Computed values

| Compound | Space group | System | Functional | Remark | Result |
|---|---|---|---|---|---|
| Mn6Co6Ga3Ge | R3m | - | DFT-r2SCAN | - | density 8.30 g/cm³; energy above competing phases 28 meV/atom; cohesive energy 4.00 eV/atom; states at Fermi level 0.34 per eV per atom |
| Ta3AlC | Cmcm, #63 | lattice parameters set to Ta3GaC values | vdW-DF | - | density of states within about 0.2 eV of the Fermi level 0.384 states/eV per atom |
| 3R-ZrCl2 | R3m, #160 | - | DFT-HSE06 | - | electronic permittivity 8.66; refractive index 2.94; birefringence 1.446; reflectance below the gap 0.243; electronic polarisability 11.0 Å³ per formula unit |
| BaSrMgP2 | Cmc21, #36 | - | r2SCAN+rVV10 | - | bulk modulus 46 GPa |
| Ba2LaFeO6 | Fm-3m, #225 | - | vdW-DF2 | - | largest spin moment on one atom 2.377 μB |
| Ac2MgTiS6 | C2/m, #12 | - | DFT-r2SCAN | - | energy above hull 22 meV/atom; cohesive energy 5.15 eV/atom; density 5.28 g/cm³; formation energy with spin-orbit coupling -2.026 eV/atom |
| AgMg2InSe4 | I-42m, #121 | substitutional N on the Se site (N_{Se}), optimal growth conditions for forming the defect | r2SCAN+rVV10 with HSE06 band edges | further charges may be stable | formation energy with Fermi level in mid gap 3.10 eV |
| FeMn3B2 | Fmm2, #42 | (001) biaxial strain, ε = +2% | HSE12s | - | volume 8.6 Å³/atom |